Computed values

TiRhPt2 [P4/mmm] | r2SCAN | free-carrier plasma frequency 4.59 eV | √⟨v_F²⟩ 4.25 ×10⁵ m/s | ρλ 10.9 ×10⁻¹⁶ Ω m² | ħω_p,min 4.48 eV | largest principal plasma frequency 4.81 eV | product of bulk resistivity and mean free path (ρ_0λ) along the optimal axis 9.76 ×10⁻¹⁶ Ω m²
Y6PdAg5 [Cmmm] | r2SCAN | free-carrier plasma frequency 4.55 eV | √⟨v_F²⟩ 5.64 ×10⁵ m/s | ρλ 14.0 ×10⁻¹⁶ Ω m² | ħω_p,min 4.41 eV | largest principal plasma frequency 4.66 eV | product of bulk resistivity and mean free path (ρ_0λ) along the optimal axis 13.7 ×10⁻¹⁶ Ω m²
Zr2CoIr3Si4 [P-4m2] | r2SCAN | free-carrier plasma frequency 3.71 eV | √⟨v_F²⟩ 4.22 ×10⁵ m/s | ρλ 17.1 ×10⁻¹⁶ Ω m² | ħω_p,min 2.86 eV | largest principal plasma frequency 4.06 eV | product of bulk resistivity and mean free path (ρ_0λ) along the optimal axis 14.8 ×10⁻¹⁶ Ω m²
Y2Ge5 [Pmmn] | r2SCAN | free-carrier plasma frequency 4.89 eV | √⟨v_F²⟩ 7.61 ×10⁵ m/s | ρλ 17.0 ×10⁻¹⁶ Ω m² | ħω_p,min 1.59 eV | largest principal plasma frequency 6.05 eV | product of bulk resistivity and mean free path (ρ_0λ) along the optimal axis 11.3 ×10⁻¹⁶ Ω m²
Ca3Mg2Al9 [Immm] | r2SCAN | free-carrier plasma frequency 4.01 eV | √⟨v_F²⟩ 5.97 ×10⁵ m/s | ρλ 19.7 ×10⁻¹⁶ Ω m² | ħω_p,min 3.49 eV | largest principal plasma frequency 4.61 eV | product of bulk resistivity and mean free path (ρ_0λ) along the optimal axis 17.2 ×10⁻¹⁶ Ω m²
Mg2Pd4InSb [R-3m] | r2SCAN | free-carrier plasma frequency 6.18 eV | √⟨v_F²⟩ 8.59 ×10⁵ m/s | ρλ 11.6 ×10⁻¹⁶ Ω m² | ħω_p,min 5.80 eV | largest principal plasma frequency 6.37 eV | product of bulk resistivity and mean free path (ρ_0λ) along the optimal axis 10.9 ×10⁻¹⁶ Ω m²
Mg6AgGa [I4/mmm] | r2SCAN | free-carrier plasma frequency 6.93 eV | √⟨v_F²⟩ 10.5 ×10⁵ m/s | ρλ 11.1 ×10⁻¹⁶ Ω m² | ħω_p,min 6.84 eV | largest principal plasma frequency 7.11 eV | product of bulk resistivity and mean free path (ρ_0λ) along the optimal axis 10.7 ×10⁻¹⁶ Ω m²
RhAu2Zn4 [I4/mmm] | r2SCAN | free-carrier plasma frequency 7.00 eV | √⟨v_F²⟩ 8.91 ×10⁵ m/s | ρλ 9.37 ×10⁻¹⁶ Ω m² | ħω_p,min 6.67 eV | largest principal plasma frequency 7.15 eV | product of bulk resistivity and mean free path (ρ_0λ) along the optimal axis 9.18 ×10⁻¹⁶ Ω m²
TiPd2Pt5 [Pbam] | r2SCAN | free-carrier plasma frequency 3.33 eV | √⟨v_F²⟩ 2.82 ×10⁵ m/s | ρλ 14.8 ×10⁻¹⁶ Ω m² | ħω_p,min 2.47 eV | largest principal plasma frequency 4.28 eV | product of bulk resistivity and mean free path (ρ_0λ) along the optimal axis 10.3 ×10⁻¹⁶ Ω m²
PdPt9Ga2 [P4/mmm] | r2SCAN | free-carrier plasma frequency 4.08 eV | √⟨v_F²⟩ 3.26 ×10⁵ m/s | ρλ 10.4 ×10⁻¹⁶ Ω m² | ħω_p,min 3.57 eV | largest principal plasma frequency 4.31 eV | product of bulk resistivity and mean free path (ρ_0λ) along the optimal axis 9.53 ×10⁻¹⁶ Ω m²
NbNiSi [Pnma] | r2SCAN | free-carrier plasma frequency 2.60 eV | √⟨v_F²⟩ 2.34 ×10⁵ m/s | ρλ 18.3 ×10⁻¹⁶ Ω m² | ħω_p,min 2.18 eV | largest principal plasma frequency 2.93 eV | product of bulk resistivity and mean free path (ρ_0λ) along the optimal axis 13.9 ×10⁻¹⁶ Ω m²
Pt2CuAg [R-3m] | r2SCAN | free-carrier plasma frequency 7.06 eV | √⟨v_F²⟩ 8.62 ×10⁵ m/s | ρλ 8.65 ×10⁻¹⁶ Ω m² | ħω_p,min 5.06 eV | largest principal plasma frequency 7.88 eV | product of bulk resistivity and mean free path (ρ_0λ) along the optimal axis 7.03 ×10⁻¹⁶ Ω m²
La3CBi [Pnma] | r2SCAN+rVV10 | free-carrier plasma frequency 0.89 eV | √⟨v_F²⟩ 1.77 ×10⁵ m/s | ρλ 129 ×10⁻¹⁶ Ω m² | ħω_p,min 0.72 eV | largest principal plasma frequency 1.07 eV | product of bulk resistivity and mean free path (ρ_0λ) along the optimal axis 96.3 ×10⁻¹⁶ Ω m²
TaWS4 [Amm2] | r2SCAN+rVV10 | free-carrier plasma frequency 2.16 eV | √⟨v_F²⟩ 3.20 ×10⁵ m/s | ρλ 34.1 ×10⁻¹⁶ Ω m² | ħω_p,min 0.47 eV | largest principal plasma frequency 2.98 eV | product of bulk resistivity and mean free path (ρ_0λ) along the optimal axis 17.6 ×10⁻¹⁶ Ω m²
Sr2Pd3ZnSb4 [P-4m2] | r2SCAN | free-carrier plasma frequency 3.60 eV | √⟨v_F²⟩ 6.18 ×10⁵ m/s | ρλ 24.5 ×10⁻¹⁶ Ω m² | ħω_p,min 2.45 eV | largest principal plasma frequency 4.06 eV | product of bulk resistivity and mean free path (ρ_0λ) along the optimal axis 19.7 ×10⁻¹⁶ Ω m²
Y2Pd3PtSi4 [P-4m2] | r2SCAN | free-carrier plasma frequency 4.90 eV | √⟨v_F²⟩ 6.01 ×10⁵ m/s | ρλ 13.0 ×10⁻¹⁶ Ω m² | ħω_p,min 3.91 eV | largest principal plasma frequency 5.33 eV | product of bulk resistivity and mean free path (ρ_0λ) along the optimal axis 11.0 ×10⁻¹⁶ Ω m²